At the DFT-PBE level, the chromium molybdenum carbide CrMoC2 (space group P4/mmm, #123) shows a unit-cell volume of 38.95 Å³ and a number of formula units Z of 1.